Computed values

Q: What does r2SCAN with hybrid band edges give for amorphous TiO2 on monolayer MoTe2 (remark: a learned potential made the glass; this method failed its lab check)?
A: The hole barrier height is 3.503 eV.

Q: What does r2SCAN with HSE06 band edges give for a CaLu gate electrode on a-Al2O3 (remark: a learned potential made the glass; doubtful)?
A: The p-type Schottky barrier is 5.117 eV.

Q: What does r2SCAN with HSE06 band edges give for largely disordered Y3Pt on amorphous ZrO2 (remark: a learned potential made the glass; doubtful)?
A: The p-type Schottky barrier is 4.441 eV.

Task: estimate the r2SCAN with HSE06 band edges result for a Cd gate electrode on a-SiO2 (remark: a learned potential made the glass; doubtful).
Answer: p-type Schottky barrier 5.42 eV

Task: estimate the r2SCAN with HSE06 band edges result for a Ta3Bi gate electrode on a-Al2O3 (remark: a learned potential made the glass; doubtful).
Answer: p-type Schottky barrier 3.98 eV

Q: What does r2SCAN with HSE06 band edges give for a crystalline Ti3WC4 gate electrode on a-Al2O3, with 4.5 interfacial O atoms per nm² (remark: a learned potential made the glass; doubtful)?
A: The p-type Schottky barrier is 4.276 eV.

Q: What does r2SCAN with HSE06 band edges give for a V3Nb gate electrode on a-HfSiO4 (remark: a learned potential made the glass; doubtful)?
A: The p-type Schottky barrier is 4.66 eV.

Q: What does r2SCAN with hybrid band edges give for an a-AlTmO3/GaN stack (remark: a learned potential made the glass; 4f levels left out)?
A: The hole barrier height is 1.32 eV.

Task: estimate the r2SCAN with HSE06 band edges result for RhSi on amorphous HfO2 (remark: a learned potential made the glass; doubtful).
Answer: p-type Schottky barrier 3.80 eV

Task: estimate the r2SCAN+rVV10 with HSE06 band edges result for a cubic Ir(100) contact to tetragonal Pb2ZrTiO6(110) [perovskite (100)] (remark: this method failed a lab check: a barrier's change between two metals on one substrate).
Answer: p-type Schottky barrier 1.81 eV

Task: estimate the r2SCAN with HSE06 band edges result for an Y3Os gate electrode on a-SiO2 (remark: a learned potential made the glass; doubtful).
Answer: p-type Schottky barrier 6.077 eV

Task: estimate the r2SCAN with HSE06 band edges result for Cu3La on amorphous Al2O3 (remark: a learned potential made the glass; doubtful).
Answer: p-type Schottky barrier 4.941 eV

Q: What does r2SCAN with HSE06 band edges give for crystalline HfNb on amorphous HfO2 with 7 O/nm² between them (remark: a learned potential made the glass; doubtful)?
A: The p-type Schottky barrier is 4.258 eV.

Task: estimate the r2SCAN with HSE06 band edges result for a Ni3Ta gate electrode on a-SiO2 (remark: a learned potential made the glass; doubtful).
Answer: p-type Schottky barrier 4.911 eV

Task: estimate the r2SCAN with HSE06 band edges result for a Ti3Mn gate electrode on a-Al2O3 (remark: a learned potential made the glass; doubtful).
Answer: p-type Schottky barrier 4.672 eV

Task: estimate the r2SCAN+rVV10 with HSE06 band edges result for a face-centered cubic Au(110) contact to sillenite-type Bi12SiO20(110) (remark: this method failed a lab check: a barrier's change between two metals on one substrate).
Answer: p-type Schottky barrier 2.35 eV